Q: What does r2SCAN+U give for Ba2PbPuO6 (Fm-3m)?
A: The energy above hull is 7 meV/atom and the density is 8.27 g/cm³.

Q: What does HSE06 give for an antimony-on-gallium antisite defect (Sb_Ga) in cubic ordered Ga₀.₇₅Al₀.₂₅Sb (P-43m, no. 215) (remark: further charges may be stable)?
A: The transition level above valence band (+2/+1) is 0.46 eV, the transition level below conduction band (+2/+1) is 0.60 eV, the transition level above valence band (+1/0) is 0.99 eV and the transition level below conduction band (+1/0) is 0.08 eV.

Q: What does r²SCAN give for BaZnB2O5 (C2) (at 300 K)?
A: The frequency below which heat is carried (50%) is 45 cm-1 and the frequency below which heat is carried (90%) is 107 cm-1.

Task: estimate the the Bethe-Salpeter equation (on r2SCAN's bands) result for monoclinic BaTeF₆ (P2₁/m, no. 11) (gap: G0W0).
Answer: binding energy of the lowest singlet exciton by the Bethe-Salpeter equation 1.733 eV, height of the first bright exciton above the lowest singlet 32 meV, separation of the lowest singlet from the first that isn't dark 32 meV, total oscillator strength of the first bright exciton 1.26 per nm³, best-polarised oscillator strength of the first bright exciton 3.8 per nm³ and height of the lowest singlet exciton above the lowest triplet 1461.0 meV

Q: What does r²SCAN give for cubic ScHfMn₄ (F-43m, no. 216)?
A: The field gradient Vzz (Sc) is -0.80 ×10²¹ V/m², the field gradient's asymmetry (Sc) is 0.00, the quadrupole coupling size (Sc) is 4.24 MHz, the highest NQR line (Sc) is 0.908 MHz, the field gradient Vzz (Hf) is -5.88 ×10²¹ V/m² and the field gradient's asymmetry (Hf) is 0.00.

Task: estimate the r²SCAN result for trigonal Zr₄Sb₂AsP (P-3m1, no. 164).
Answer: calculated band gap with spin-orbit coupling 0.00 eV

Task: estimate the r2SCAN+U result for monoclinic Mg₂V₃O₈ (C2/m, no. 12).
Answer: electrons per atom (filled shells, V 3d) 2.9, band centre from the valence band top (filled shells, V 3d) -3.71 eV, electrons per atom (filled shells, O 2p) 5.0 and band centre from the valence band top (filled shells, O 2p) -3.93 eV

Task: estimate the MS0 result for Cs2S (Fm-3m).
Answer: calculated band gap 2.52 eV